Calculations on interstitial Hf in Hf2N2S (space group Immm) with r²SCAN with HSE06 band edges (remark: further charges may be stable) yield a ZPL of the conduction-band-to-defect transition (initial charge state +3) of 1.89 eV, a reorganisation energy λ for electron capture by a centre of charge +3 of 0.31 eV, a mean energy of the phonons coupled to electron capture by a center of charge +3 of 53 meV, a Huang–Rhys factor S (lower bound, electron capture, q = +3) of 5.8, a classical electron capture barrier ΔE$_{b}$ (initial charge +3) of 2.04 eV and a free-to-bound emission peak (radiative electron capture, initial q = +3) of 1.59 eV.
With HSE06 hybrid DFT, we obtain for CO2 (space group Pa-3) a theoretical smallest direct band-gap energy E$_{g}$,dir of 8.53 eV.
Calculations on the Mo4 V1 (0001) surface (space group R$\bar{3}$m, No. 166) (film thickness 4.5 Å) with r²SCAN+SOC (remark: doubtful: it includes the strain energy of another functional's geometry) yield a surface energy γ of 3.24 J/m^2.
With MN12-SX, we obtain for 2H-tungsten ditelluride (ε = +1.5% along [11$\bar{2}$0], all other strain components zero) a theoretical bandgap of 1.26 eV. In the lab, WTe2 (1T', 6-layer polytype) shows a band gap of 0.06 eV (quantum spin Hall monolayer on bilayer graphene/6H-SiC, ARPES).
With r²SCAN with spin–orbit coupling, we obtain for Ba3 Bi2 O9 Te1 (space group P$\bar{3}$c1, No. 165) a Seebeck coefficient S (undoped, DOS scattering, 900 K) of -936 μV K⁻¹.
Calculations on La2 N5 Ti1 V1 (space group Cmc2$_{1}$, No. 36) with r²SCAN shifted to the HSE06 gap yield a theoretical E$_{onset}$ − E$_{g}$ of 0.34 eV, an optical absorption edge at 10 μm⁻¹ (direct transitions only) of 2.86 eV, a 589 nm absorption coefficient due to k-conserving transitions of 1.3 per μm and a maximum theoretical PV efficiency for a 0.5-micrometer-thick absorber (direct absorption only) of 21.2 %.
With GGA-PBEsol, we obtain for YCo2P2 (space group I4/mmm) (-2.4% biaxial strain in the (100) plane) a DOS near E$_{F}$ (about ±0.2 eV) of 0.483 states/eV per atom, a spin polarisation in the vicinity of the Fermi level of -2.53 %, a maximum spin magnetic moment on a single atom of 0.568 Bohr magnetons, a strain-induced change in total energy of 18.16 meV per atom and an average of the two in-plane principal stresses (tension taken as positive) of -9.525 GPa.
Calculations on Y4CuGa12 (space group Im-3m) with r2SCAN meta-GGA yield a lightness (L*) of 87, an a* (CIELAB colour) of 0.00, a CIELAB b* (+ yellow, − blue) of 1 and a C* of 1.